DFT results

PET-MAD-S 1.6 (machine-learned potential) gives Hg3In3As2PSe3 [Cm] a volume of 28 Å3/atom.
r2SCAN predicts that Cu5In [P-62m] has a main component Vzz of the EFG tensor at In of 3.50 ×10²¹ V/m², an indium electric field gradient (EFG) asymmetry parameter of 0.00, a magnitude of the In quadrupole coupling constant of 65.3 MHz and a highest-frequency In NQR line of 10.9 MHz.
Experiment gives FeSO4 (Cmcm) an ordered moment of 4.1 μB (CrVO4 type, for Fe). r²SCAN+U+rVV10 gives α-ferrous sulfate [Cmcm, #63] a maximum atomic magnetic moment μ_max of 3.45 μ_B, a saturation magnetisation μ_0M_s of 0.00 T and a magnetic energy difference ΔE = E_other − EFM (lowest-energy other order) of -6.3 meV per magnetic atom.
PBEsol predicts that LuAg4 [I4/m, #87] has a formation energy per atom of -0.2 eV/atom.
r2SCAN predicts that AgMg2InS4 [Cm, #8] has an energy above the hull (EAH) of 37 meV/atom, an atomization energy per atom of 3.65 eV/atom and a theoretical density of 3.52 g/cm3.
r²SCAN+U predicts that LiCrF4 [P2_1/c, #14] has an antiferromagnetic ordering temperature of 3.2 K, a mean-field critical temperature of 6.5 K and a Weiss constant θ of -6.3 K.
r²SCAN+rVV10 gives LiTlMg2Cl6 [C2/c, #15] a main component Vzz of the EFG tensor at Mg of 0.82 ×10²¹ V/m², a magnesium electric field gradient (EFG) asymmetry parameter of 0.77, a magnitude of the Mg quadrupole coupling constant of 3.96 MHz and a highest-frequency Mg NQR line of 1.09 MHz.
r2SCAN predicts that CoAl2 [Fddd, #70] has a reflectance dip wavelength of 470 nm and a reflectance at the dip minimum of 40 %.
r²SCAN+rVV10 gives Ag2BaSnS4 (010) on GaAs (111)B a separation work of 0.628 J/m2, a smallest cross-interface atomic separation of 2.25 Å and an interface dipole (ID) of -0.252 eV.
PBEsol predicts that InAl2GaAsBi3 [Pm, #6] (remark: without LO-TO splitting) has an ω_max(Γ) of 303 cm^-1.
evGW0 from r²SCAN predicts that LiBe2AlS4 [I-4, #82] has an evGW0 direct band gap of 5.21 eV.
r2SCAN gives U3Pt4Ga2 [C2/m] a main component Vzz of the EFG tensor at Ga of 11.1 ×10²¹ V/m², a gallium electric field gradient (EFG) asymmetry parameter of 0.17, a magnitude of the Ga quadrupole coupling constant of 45.8 MHz and a highest-frequency Ga NQR line of 23.0 MHz.
HSE06 gives Fe9Ge [C2/m, #12] a volume of 13 Å3/atom.
r²SCAN+U gives NaFeGe2O6 pyroxene (calculated at 600 K) a lattice component of thermal conductivity (κl) of 2.0 W m-1 K-1, a monoisotopic lattice thermal conductivity of 2.0 W m-1 K-1, a κph with boundary scattering for 100 nm grains of 1.9 W m-1 K-1, a phonon thermal diffusivity of 0.63 mm²/s, a volumetric heat capacity at constant volume of 3.21 MJ/(m³ K) and a heat-capacity-weighted mean anharmonic linewidth relative to frequency (%) of 6.8.
r²SCAN+D3(BJ) predicts that Ti2SnS5Se [P3m1, #156] (fixed Hf2SnS5Se cell) has a lowest zone-center optical phonon frequency (negative if imaginary) of 10.52 cm^-1.
HSE06 gives substitutional hydrogen on the oxygen site in melt-quenched amorphous ZrO2 (remark: this method missed its lab check; a learned potential made the glass; only 2 of 6 sites gave a value) a site-to-site standard deviation of the vertical transition level (-1 → 0) relative to the valence band maximum of 0.34 eV.
r²SCAN+rVV10 predicts that MgHg2Te3 [Cmc21] has an effective mass of electrons of 0.09 m0.
r2SCAN predicts that Rh5In4Ga [P4/mmm, #123] has a bare plasma frequency ωpl of 4.75 eV, a root-mean-square Fermi velocity of 6.92 ×10⁵ m/s, a bulk resistivity × electron mean free path of 17.1 ×10⁻¹⁶ Ω m², a minimum plasma frequency of 4.72 eV, a plasma frequency along the direction where it is highest of 4.81 eV and a ρ0λ along the best axis of 16.0 ×10⁻¹⁶ Ω m².
r2SCAN gives BaNi2P2 [I4/mmm, #139] a volume of 18 Å3/atom.
r2SCAN gives Ti6Ga2Al [P-62m, #189] a total magnetic moment per atom of 0.0 μ_B/atom.
r2SCAN gives V6FeGa [Amm2, #38] a computed band gap of 0.0 eV.
PBEsol predicts that VCrFe4Pt18 [I4/mmm, #139] ((001) biaxial strain, ε = -2.4%) (remark: not the ground state) has a volume of 14 Å3/atom.
optB88-vdW gives vacancy-ordered double perovskite cesium hafnium bromide [Fm-3m, #225] a volume of 35 Å3/atom.
r2SCAN predicts that Ca2ZnF6 [P2_1/c, #14] has an elastic stiffness C44 of 27.1 GPa, an elastic stiffness C55 of 21.7 GPa, an elastic stiffness C66 of 38.8 GPa, an elastic stiffness C15 of -10.7 GPa, an elastic stiffness C25 of 2.4 GPa and an elastic stiffness C35 of -2.2 GPa.